Calculated properties

Q: What does r²SCAN+rVV10 give for Ca1 K1 P1 S4 (P2_1/m)?
A: The me* is 0.89 m_0.